Simulation summary

YIr₂In₇ (I4/mmm, tetragonal) by r2SCAN meta-GGA -> resistivity × MFP, worst axis 16.9 ×10⁻¹⁶ Ω m²
SrMnWO₆ (P1̄, triclinic) by r²SCAN+U -> total magnetic moment per atom 0.00 μB/atom
β-Ga₂O₃, defect pair of a Sn substitutional on Ga and a Be substitutional on Ga (SnGa–BeGa) by r2SCAN meta-GGA -> binding energy of the complex (energy released on pairing) for (Be_Ga-Sn_Ga)[1+] from Be_Ga[0] + Sn_Ga[1+] 0.14 eV, binding energy of the complex (energy released on pairing) for (Be_Ga-Sn_Ga)[0] from Be_Ga[1-] + Sn_Ga[1+] 0.51 eV
amorphous Zr₀.₄Hf₀.₆O₂ in contact with 1L-MoS₂ by r²SCAN with hybrid band edges (remark: a learned potential made the glass; this method failed its lab check) -> CBO (Zr0.4Hf0.6O2 − MoS2) 2.072 eV, VBO (MoS2 − Zr0.4Hf0.6O2) 1.637 eV